{"compound": "Hf4PbSe8Te2", "space_group": "P3m1", "method": "SCAN", "DOS within ~0.4 eV of E_F [states/eV per atom]": 0.145}
{"compound": "monoclinic Co-Ni-Cu compound Co₅Ni₃Cu₂", "space_group": "Pm", "method": "DFT-PBEsol", "remark": "doubtful: it relaxed to a cell whose proportions differ from the given one's by over 8%", "DOS within ~0.4 eV of E_F [states/eV per atom]": 1.090, "spin polarization near the Fermi level [%]": -66.63, "maximum atom-resolved spin moment [Bohr magnetons]": 1.710}
{"compound": "CrB-type vanadium monoboride", "method": "DFT-r2SCAN", "DOS within ~0.4 eV of E_F [states/eV per atom]": 0.305}
{"compound": "TiCoGe", "space_group": "Pnma", "method": "DFT-r2SCAN", "DOS within ~0.4 eV of E_F [states/eV per atom]": 0.708}